Simulation summary

AlP/GaP on GaP(110)
functional: HSE06 + spin-orbit coupling
electron barrier from the first layer into the second: 0.610 eV
hole barrier from the first layer into the second: -0.584 eV
theoretical first layer's gap: 2.19 eV
theoretical second layer's gap: 2.22 eV
experiment: the interface of AlP with GaP (zincblende): valence band offset 0.55 eV (GaP's edge is the higher)

Ga₀.₅₆₂₅Al₀.₄₃₇₅N/GaN heterostructure, pseudomorphic on GaN(101̄0)
functional: HSE06 + spin-orbit coupling
electron barrier from the first layer into the second: -0.427 eV
theoretical first layer's gap: 3.91 eV
theoretical second layer's gap: 3.22 eV

Pb0.5Sr0.5SnO3/PbTi0.75Hf0.25O3 heterostructure, pseudomorphic on PbTi0.75Hf0.25O3(001)
functional: a dielectric-dependent hybrid + spin-orbit coupling
remark: this method failed a lab check: barrier for electrons
electron barrier from the first layer into the second: -0.515 eV

KSbO₃/NaNbO₃ heterostructure, pseudomorphic on NaNbO₃(001)
functional: a dielectric-dependent hybrid + spin-orbit coupling
remark: this method failed a lab check: barrier for electrons
electron barrier from the first layer into the second: 2.184 eV

Ga₀.₁₈₇₅Al₀.₈₁₂₅As/GaSb₀.₅₆₂₅As₀.₄₃₇₅ heterostructure, pseudomorphic on GaAs₀.₈₁₂₅Sb₀.₁₈₇₅(001)
functional: HSE06 + spin-orbit coupling
electron barrier from the first layer into the second: -0.0177 eV
hole barrier from the first layer into the second: -1.07 eV
theoretical first layer's gap: 1.87 eV
theoretical second layer's gap: 0.777 eV

Ga₀.₈₁₂₅Al₀.₁₈₇₅N/AlN heterostructure, pseudomorphic on GaN(0001)
functional: HSE06 + spin-orbit coupling
electron barrier from the first layer into the second: 1.153 eV
theoretical first layer's gap: 3.572 eV
theoretical second layer's gap: 5.080 eV

KNbO3/SrZr0.25Ti0.75O3 on KNbO3(001)
functional: a dielectric-dependent hybrid + spin-orbit coupling
remark: this method failed a lab check: barrier for electrons
electron barrier from the first layer into the second: 0.707 eV

Ga₀.₈₇₅In₀.₁₂₅As/Al₀.₀₆₂₅Ga₀.₉₃₇₅As₀.₆₂₅P₀.₃₇₅ heterostructure, pseudomorphic on GaAs(001)
functional: HSE06 + spin-orbit coupling
electron barrier from the first layer into the second: 0.374 eV
hole barrier from the first layer into the second: 0.206 eV
theoretical first layer's gap: 1.09 eV
theoretical second layer's gap: 1.67 eV

Na0.5K0.5NbO3/Ag0.5K0.5NbO3 heterostructure, pseudomorphic on Ag0.5K0.5NbO3(001)
functional: a dielectric-dependent hybrid + spin-orbit coupling
remark: this method failed a lab check: barrier for electrons
electron barrier from the first layer into the second: -0.046 eV

In0.6875Ga0.3125As/In0.0625Al0.9375As on In0.5Al0.5As(001)
functional: HSE06 + spin-orbit coupling
electron barrier from the first layer into the second: 0.778 eV
hole barrier from the first layer into the second: 0.417 eV
theoretical first layer's gap: 0.479 eV
theoretical second layer's gap: 1.67 eV

Al₀.₉₃₇₅In₀.₀₆₂₅P/GaP₀.₆₂₅As₀.₃₇₅ heterostructure, pseudomorphic on GaP(001)
functional: HSE06 + spin-orbit coupling
electron barrier from the first layer into the second: 0.555 eV
hole barrier from the first layer into the second: -0.815 eV
theoretical first layer's gap: 2.150 eV
theoretical second layer's gap: 1.890 eV

MgSe/Mg₀.₁₂₅Cd₀.₈₇₅S heterostructure, pseudomorphic on CdS(001)
functional: HSE06 + spin-orbit coupling
electron barrier from the first layer into the second: -1.092 eV
hole barrier from the first layer into the second: -0.106 eV
theoretical first layer's gap: 3.526 eV
theoretical second layer's gap: 2.329 eV

NaNbO₃/LaSc₀.₅Al₀.₅O₃ heterostructure, pseudomorphic on BaTiO₃(001)
functional: a dielectric-dependent hybrid + spin-orbit coupling
remark: this method failed a lab check: barrier for electrons
electron barrier from the first layer into the second: 2.89 eV

ZnTe₀.₀₆₂₅Se₀.₉₃₇₅/Hg₀.₁₈₇₅Zn₀.₈₁₂₅S₀.₇₅Te₀.₂₅ heterostructure, pseudomorphic on GaAs(110)
functional: HSE06 + spin-orbit coupling
electron barrier from the first layer into the second: -0.366 eV
hole barrier from the first layer into the second: -0.110 eV
theoretical first layer's gap: 2.186 eV
theoretical second layer's gap: 1.710 eV

LaSc0.5Lu0.5O3/LaScO3 on LaSc0.5Lu0.5O3(001)
functional: a dielectric-dependent hybrid + spin-orbit coupling
remark: this method failed a lab check: barrier for electrons
electron barrier from the first layer into the second: -0.410 eV

In₀.₁₂₅Al₀.₈₇₅As₀.₁₂₅Sb₀.₈₇₅/GaSb heterostructure, pseudomorphic on GaSb(001)
functional: HSE06 + spin-orbit coupling
electron barrier from the first layer into the second: -0.437 eV
hole barrier from the first layer into the second: -0.421 eV
theoretical first layer's gap: 1.447 eV
theoretical second layer's gap: 0.589 eV

AlAs/In0.25Al0.75As0.3125P0.6875 on GaAs(110)
functional: HSE06 + spin-orbit coupling
electron barrier from the first layer into the second: -0.034 eV
hole barrier from the first layer into the second: 0.136 eV
theoretical first layer's gap: 1.969 eV
theoretical second layer's gap: 2.070 eV

Ga₀.₀₆₂₅Al₀.₉₃₇₅As/AlSb₀.₂₅As₀.₇₅ heterostructure, pseudomorphic on GaAs(001)
functional: HSE06 + spin-orbit coupling
electron barrier from the first layer into the second: -0.091 eV
hole barrier from the first layer into the second: -0.471 eV
theoretical first layer's gap: 1.968 eV
theoretical second layer's gap: 1.406 eV

Pb0.5Sr0.5SnO3/SrHfO3 heterostructure, pseudomorphic on Pb0.5Sr0.5SnO3(001)
functional: a dielectric-dependent hybrid + spin-orbit coupling
remark: this method failed a lab check: barrier for electrons
electron barrier from the first layer into the second: 2.23 eV

β-Al0.75In0.5Ga0.75O3/β-Al0.75Ga1.25O3 on β-AlIn0.25Ga0.75O3(−201)
functional: a dielectric-dependent hybrid + spin-orbit coupling
electron barrier from the first layer into the second: 0.389 eV
theoretical first layer's gap: 4.963 eV
theoretical second layer's gap: 5.784 eV

Al0.375In0.625Sb/Ga0.3125In0.6875Sb heterostructure, pseudomorphic on Al0.375In0.625Sb(001)
functional: HSE06 + spin-orbit coupling
electron barrier from the first layer into the second: -0.487 eV
hole barrier from the first layer into the second: -0.170 eV
theoretical first layer's gap: 0.759 eV
theoretical second layer's gap: 0.101 eV

MgSe/Al₀.₃₇₅In₀.₆₂₅P heterostructure, pseudomorphic on AlAs₀.₆₂₅Sb₀.₃₇₅(110)
functional: HSE06 + spin-orbit coupling
remark: this method failed a lab check: barrier for electrons
electron barrier from the first layer into the second: -0.305 eV

Ga₀.₆₂₅In₀.₃₇₅P/Al₀.₅In₀.₅P heterostructure, pseudomorphic on GaP₀.₇₅Sb₀.₂₅(001)
functional: HSE06 + spin-orbit coupling
electron barrier from the first layer into the second: -0.080 eV
hole barrier from the first layer into the second: 0.240 eV
theoretical first layer's gap: 2.057 eV
theoretical second layer's gap: 2.217 eV

In0.25Al0.1875Ga0.5625As/In0.0625Al0.125Ga0.8125As0.75Sb0.25 on GaAs(001)
functional: HSE06 + spin-orbit coupling
electron barrier from the first layer into the second: 0.126 eV
hole barrier from the first layer into the second: -0.354 eV
theoretical first layer's gap: 1.26 eV
theoretical second layer's gap: 1.04 eV

Al₀.₈₁₂₅In₀.₁₈₇₅N/Ga₀.₈₇₅In₀.₁₂₅N heterostructure, pseudomorphic on ZnO(101̄0)
functional: HSE06 + spin-orbit coupling
electron barrier from the first layer into the second: -0.549 eV
theoretical first layer's gap: 3.57 eV
theoretical second layer's gap: 2.75 eV

Al₀.₃₇₅Ga₀.₆₂₅As₀.₈₇₅Sb₀.₁₂₅/Ge heterostructure, pseudomorphic on Ge(110)
functional: HSE06 + spin-orbit coupling
remark: this method failed a lab check: barrier for electrons
electron barrier from the first layer into the second: -0.280 eV

Si0.5625Ge0.4375/Si0.9375Ge0.0625 on Si(001)
functional: HSE06 + spin-orbit coupling
electron barrier from the first layer into the second: -0.133 eV
hole barrier from the first layer into the second: 0.390 eV
theoretical first layer's gap: 0.816 eV
theoretical second layer's gap: 1.073 eV

In₀.₈₁₂₅Al₀.₁₂₅Ga₀.₀₆₂₅As/In₀.₂₅Al₀.₇₅As₀.₂₅Sb₀.₇₅ heterostructure, pseudomorphic on In₀.₂₅Al₀.₇₅As₀.₂₅Sb₀.₇₅(001)
functional: HSE06 + spin-orbit coupling
electron barrier from the first layer into the second: 1.22 eV
hole barrier from the first layer into the second: -0.169 eV
theoretical first layer's gap: 0.384 eV
theoretical second layer's gap: 1.44 eV

Al0.75Ga0.25N/Al0.5625Ga0.4375N on AlN(0001)
functional: HSE06 + spin-orbit coupling
electron barrier from the first layer into the second: -0.271 eV
theoretical first layer's gap: 5.042 eV
theoretical second layer's gap: 4.539 eV

β-Ga1.75In0.25O3/β-Ga1.75Al0.25O3 heterostructure, pseudomorphic on β-Ga1.75In0.25O3(010)
functional: a dielectric-dependent hybrid + spin-orbit coupling
electron barrier from the first layer into the second: 0.403 eV
theoretical first layer's gap: 4.747 eV
theoretical second layer's gap: 5.046 eV

β-AlGaO₃/β-Al₀.₅In₀.₂₅Ga₁.₂₅O₃ heterostructure, pseudomorphic on β-AlGaO₃(010)
functional: a dielectric-dependent hybrid + spin-orbit coupling
electron barrier from the first layer into the second: -0.971 eV
theoretical first layer's gap: 6.41 eV
theoretical second layer's gap: 5.25 eV

InSb/Hg₀.₁₂₅Cd₀.₂₅Mg₀.₆₂₅Te heterostructure, pseudomorphic on InSb(110)
functional: HSE06 + spin-orbit coupling
remark: this method failed a lab check: barrier for electrons
electron barrier from the first layer into the second: 0.810 eV